{"compound": "dilute Tl in Cu (237 °C, −1.5 GPa)", "method": "VASP (PBE)", "remark": "positive pressure is hydrostatic tension", "solute-vacancy binding energy Eb [eV]": 0.409, "lattice relaxation volume of the solute [Å^3]": 13.7, "activation energy Ea of the impurity diffusion coefficient [eV]": 1.53, "log₁₀ solute diffusivity (cm²/s)": -17.22}